First-principles data

Calculations on cubic GaAl$_{3}$As$_{4}$ in No. 215 with PET-OMat-S+D3(BJ) (machine-learned potential) yield a cell volume V of 182.6 Å³ and a number of formula units Z of 1.
With r2SCAN, we obtain for orthorhombic Fe$_{4}$BP in No. 31 a unit cell volume (Z = 2) of 123.0 Å³.
Calculations on CdSnF4 in Aem2 with r2SCAN yield a conventional cell volume of 363.1 Å³ and a number of atoms in the cell of 24.
Calculations on monoclinic HoP$_{5}$ (holmium pentaphosphide) in No. 11 with r2SCAN yield a volume of the unit cell of 241.9 Å³, a number of formula units Z of 2 and a volume per atom of 20.16 Å³.
With PBE, we obtain for tetragonal CoPtAl$_{2}$ in No. 123 a unit cell volume of 53.16 Å³, a number of formula units Z of 1 and a volume per atom of 13.29 Å³.
Calculations on orthorhombic Zr$_{2}$Nb$_{2}$CoIrSi$_{4}$ in No. 21 with MACE-MPA-0 (machine-learned potential) yield a unit cell volume of 325.1 Å³ and a number of formula units Z of 2.
With r2SCAN, we obtain for triclinic ordered CsAl$_{0.5}$Ga$_{0.5}$C$_{2}$O$_{6}$ in No. 2 a volume of the conventional unit cell of 268.3 Å³ and a number of atoms in the cell of 20.
With r2SCAN, we obtain for orthorhombic Bi$_{2}$GeO$_{5}$ in No. 36 a unit cell volume (Z = 4) of 468.8 Å³.
Calculations on trigonal Pb$_{2}$Si$_{6}$C$_{7}$Ge in No. 156 with MACE-MPA-0 (machine-learned potential) yield a unit-cell volume (16 atoms) of 217.5 Å³ and a volume per atom of 13.60 Å³.
Calculations on RhCu2Al in P4/mmm with r2SCAN yield a unit-cell volume of 50.09 Å³ and a number of formula units Z of 1.
Calculations on monoclinic MgSnGe$_{2}$N$_{4}$ in No. 8 with LDA yield a unit cell volume of 208.5 Å³, a number of atoms in the cell of 16 and a volume per atom of 13.03 Å³.
Calculations on trigonal Mg$_{5}$O$_{4}$F$_{2}$ in No. 164 with vdW-DF3-opt2 yield a conventional cell volume (Z = 1) of 109.9 Å³.